Simulation summary

| Crystal | Space group | Method | Energy above hull [meV/atom] | States at Fermi level [per eV per atom] | Unenhanced Sommerfeld coefficient [mJ/(mol K²)] | Density [g/cm³] |
|---|---|---|---|---|---|---|
| Zn12Tm | I4/mmm | DFT (r2SCAN) | 0.0 | 0.18 | 5.5 | 8.16 |